First-principles data

| Formula | Symmetry | Theory | Result |
|---|---|---|---|
| ScNi2Sn | P63/mmc | r2SCAN | DOS at EF with SOC 0.57 per eV per atom |
| Y₂Au₃Ge | Pmm2, No. 25 | r2SCAN | DOS at EF with SOC 0.39 per eV per atom |
| Y3RhGa3Sn2 | P-62m | r2SCAN | DOS at EF with SOC 0.34 per eV per atom |
| Ba3AlSn3 | C2/m | r2SCAN | DOS at EF with SOC 0.28 per eV per atom |
| Hf₂Pd₃Zn | P4mm, No. 99 | r2SCAN | DOS at EF with SOC 0.37 per eV per atom |
| Y₆PtZn₅ | Cmmm, No. 65 | r2SCAN | DOS at EF with SOC 0.68 per eV per atom; binding energy per atom relative to free atoms (SOC included) 3.63 eV/atom |
| Sr₂Pt₃InGe₄ | P-4m2, No. 115 | r2SCAN | DOS at EF with SOC 0.37 per eV per atom |
| Sr₂Au₃GaAl₄ | P-4m2, No. 115 | r2SCAN | DOS at EF with SOC 0.43 per eV per atom |
| Ba₂Pd₃PtSn₄ | P-4m2, No. 115 | r2SCAN | DOS at EF with SOC 0.53 per eV per atom |
| Pt3In2Ge | Cmcm | r2SCAN | DOS at EF with SOC 0.33 per eV per atom |
| Y₅IrPd₄ | P4/mmm, No. 123 | r2SCAN | DOS at EF with SOC 0.55 per eV per atom |
| Zr₄PTe₅ | C2/m, No. 12 | r2SCAN+rVV10 | DOS at EF with SOC 0.32 per eV per atom |
| Mg₅In₈Sn | I-4, No. 82 | r2SCAN | DOS at EF with SOC 0.36 per eV per atom |
| SrAu2ZnSn | I-4m2 | r2SCAN | DOS at EF with SOC 0.48 per eV per atom |
| Sr₂EuReO₆ | P2₁/c, No. 14 | r2SCAN | DOS at EF with SOC 0.47 per eV per atom |
| Mg₅Sn₆ | C2/m, No. 12 | r2SCAN | DOS at EF with SOC 0.36 per eV per atom |